{"compound": "tetragonal PbTiSr2O6", "space_group": "P4/mmm, #123", "method": "GGA-PBE", "volume of the unit cell (10 atoms) [Å³]": 141.8}
{"compound": "trigonal HgZnS2", "space_group": "P3m1, #156", "method": "HSE06", "unit-cell volume [Å³]": 183.0, "number of formula units Z": 2}
{"compound": "rhombohedral PbPdF6", "space_group": "R-3m, #166", "method": "PET-MAD-S 1.6 (machine-learned potential)", "cell volume (hexagonal axes) [Å³]": 322.8, "number of formula units Z": 3}
{"compound": "CaZnLaAg", "space_group": "P4mm", "method": "BEEF-vdW", "cell volume (4 atoms) [Å³]": 108.5}
{"compound": "hexagonal ZrN", "space_group": "P6_3/mmc, #194", "method": "LDA", "cell volume V (4 atoms) [Å³]": 46.44, "volume per atom [Å³]": 11.61}
{"compound": "Mg24Zn4V3MoO32", "space_group": "P4/mmm", "method": "r2SCAN+U", "volume of the conventional unit cell (Z = 1) [Å³]": 611.2}
{"compound": "monoclinic Rb5O2Cl2", "space_group": "C2/m, #12", "method": "r2SCAN+rVV10", "unit cell volume [Å³]": 548.5, "number of formula units Z": 2}
{"compound": "Co4Ni7Cu", "space_group": "P-3m1", "method": "r²SCAN", "unit cell volume [Å³]": 127.7, "number of formula units Z": 1}